Calculated properties

Q: What does r2SCAN+rVV10 give for C23H24Cl2CoN5O2P (P1)?
A: The EFG tensor eigenvalue Vzz for Co is 6.59 ×10²¹ V/m², the EFG asymmetry parameter η at the Co site is 0.82, the absolute value of the nuclear quadrupole coupling constant of cobalt is 66.9 MHz, the highest Co NQR frequency is 13.3 MHz, the EFG tensor eigenvalue Vzz for P is 3.86 ×10²¹ V/m² and the EFG asymmetry parameter η at the P site is 0.20.

Q: What does r²SCAN give for cubic RaSrHfSnO6 (F-43m)?
A: The EFG tensor eigenvalue Vzz for Ra is 0.00 ×10²¹ V/m², the EFG tensor eigenvalue Vzz for Sr is 0.00 ×10²¹ V/m², the EFG tensor eigenvalue Vzz for Hf is 0.00 ×10²¹ V/m², the EFG tensor eigenvalue Vzz for Sn is 0.00 ×10²¹ V/m², the EFG tensor eigenvalue Vzz for O is 5.08 ×10²¹ V/m² and the EFG asymmetry parameter η at the O site is 0.48.

Task: estimate the r²SCAN result for monoclinic KBaBP2O8 (Cc).
Answer: EFG tensor eigenvalue Vzz for K 1.87 ×10²¹ V/m², EFG asymmetry parameter η at the K site 0.62, absolute value of the nuclear quadrupole coupling constant of potassium 2.72 MHz, highest K NQR frequency 1.45 MHz, EFG tensor eigenvalue Vzz for Ba 10.8 ×10²¹ V/m² and EFG asymmetry parameter η at the Ba site 0.89

Q: What does r2SCAN+rVV10 give for monoclinic CaGa2I8 (C2/m)?
A: The EFG tensor eigenvalue Vzz for Ca is -0.45 ×10²¹ V/m², the EFG asymmetry parameter η at the Ca site is 0.17, the absolute value of the nuclear quadrupole coupling constant of calcium is 0.447 MHz, the highest Ca NQR frequency is 0.096 MHz, the EFG tensor eigenvalue Vzz for Ga is -2.79 ×10²¹ V/m² and the EFG asymmetry parameter η at the Ga site is 0.03.

Q: What does r²SCAN give for hexagonal TaMoGaC (P-6m2)?
A: The EFG tensor eigenvalue Vzz for Ta is 7.51 ×10²¹ V/m², the EFG asymmetry parameter η at the Ta site is 0.00, the absolute value of the nuclear quadrupole coupling constant of tantalum is 576 MHz, the highest Ta NQR frequency is 123 MHz, the EFG tensor eigenvalue Vzz for Mo is 0.35 ×10²¹ V/m² and the EFG asymmetry parameter η at the Mo site is 0.00.

Task: estimate the r²SCAN result for cubic Ba8SrB6N12 (Pm-3m).
Answer: EFG tensor eigenvalue Vzz for Ba -8.85 ×10²¹ V/m², EFG asymmetry parameter η at the Ba site 0.00, absolute value of the nuclear quadrupole coupling constant of barium 50.5 MHz, highest Ba NQR frequency 25.2 MHz and EFG tensor eigenvalue Vzz for Sr 0.00 ×10²¹ V/m²

Q: What does r²SCAN give for SrBeAsF (P4/nmm)?
A: The EFG tensor eigenvalue Vzz for F is 1.70 ×10²¹ V/m² and the EFG asymmetry parameter η at the F site is 0.00.

Task: estimate the r2SCAN+rVV10 result for monoclinic ordered Cs0.5Rb0.5Te0.5Se1.5 (C2/m).
Answer: EFG tensor eigenvalue Vzz for Cs 6.64 ×10²¹ V/m², EFG asymmetry parameter η at the Cs site 0.21, absolute value of the nuclear quadrupole coupling constant of cesium 0.550 MHz, highest Cs NQR frequency 0.117 MHz, EFG tensor eigenvalue Vzz for Rb 4.58 ×10²¹ V/m² and EFG asymmetry parameter η at the Rb site 0.58

Q: What does r²SCAN give for orthorhombic MoIrP (Pnma)?
A: The EFG tensor eigenvalue Vzz for Mo is -13.3 ×10²¹ V/m², the EFG asymmetry parameter η at the Mo site is 0.48, the absolute value of the nuclear quadrupole coupling constant of molybdenum is 7.10 MHz, the highest Mo NQR frequency is 2.05 MHz, the EFG tensor eigenvalue Vzz for P is 4.66 ×10²¹ V/m² and the EFG asymmetry parameter η at the P site is 0.94.

Task: estimate the r²SCAN result for trigonal FrK2Yb(PO4)2 (P-3m1).
Answer: EFG tensor eigenvalue Vzz for Fr -0.52 ×10²¹ V/m², EFG asymmetry parameter η at the Fr site 0.00, EFG tensor eigenvalue Vzz for K 0.139 ×10²¹ V/m², EFG asymmetry parameter η at the K site 0.00, absolute value of the nuclear quadrupole coupling constant of potassium 0.203 MHz and highest K NQR frequency 0.101 MHz

Task: estimate the r²SCAN result for V6RhCu (Pm-3).
Answer: EFG tensor eigenvalue Vzz for V 2.95 ×10²¹ V/m², EFG asymmetry parameter η at the V site 0.98, absolute value of the nuclear quadrupole coupling constant of vanadium 3.70 MHz, highest V NQR frequency 0.711 MHz, EFG tensor eigenvalue Vzz for Rh 0.00 ×10²¹ V/m² and EFG tensor eigenvalue Vzz for Cu 0.00 ×10²¹ V/m²

Task: estimate the r²SCAN result for orthorhombic Ti3Ta2Rh (Cmmm).
Answer: EFG tensor eigenvalue Vzz for Rh -1.73 ×10²¹ V/m² and EFG asymmetry parameter η at the Rh site 0.99

Task: estimate the r2SCAN+rVV10 result for triclinic C15H10BrClO3S (P-1).
Answer: EFG tensor eigenvalue Vzz for S 1.37 ×10²¹ V/m², EFG asymmetry parameter η at the S site 0.13, absolute value of the nuclear quadrupole coupling constant of sulfur 2.29 MHz, highest S NQR frequency 1.15 MHz, EFG tensor eigenvalue Vzz for Br 75.9 ×10²¹ V/m² and EFG asymmetry parameter η at the Br site 0.08

Q: What does r²SCAN give for BaLa2In2 (P4/mbm)?
A: The EFG tensor eigenvalue Vzz for Ba is 9.48 ×10²¹ V/m², the EFG asymmetry parameter η at the Ba site is 0.00, the absolute value of the nuclear quadrupole coupling constant of barium is 54.1 MHz, the highest Ba NQR frequency is 27.0 MHz, the EFG tensor eigenvalue Vzz for La is 8.62 ×10²¹ V/m² and the EFG asymmetry parameter η at the La site is 0.87.

Q: What does r2SCAN+rVV10 give for triclinic C11H12Cl3NO3 (P-1)?
A: The EFG tensor eigenvalue Vzz for N is -7.80 ×10²¹ V/m², the EFG asymmetry parameter η at the N site is 0.45, the absolute value of the nuclear quadrupole coupling constant of nitrogen is 3.86 MHz and the highest N NQR frequency is 3.33 MHz.

Q: What does r²SCAN give for tetragonal HfV2Ni9 (P4/mmm)?
A: The EFG tensor eigenvalue Vzz for Hf is -0.70 ×10²¹ V/m², the EFG asymmetry parameter η at the Hf site is 0.00, the absolute value of the nuclear quadrupole coupling constant of hafnium is 56.7 MHz, the highest Hf NQR frequency is 12.1 MHz, the EFG tensor eigenvalue Vzz for V is -0.27 ×10²¹ V/m² and the EFG asymmetry parameter η at the V site is 0.00.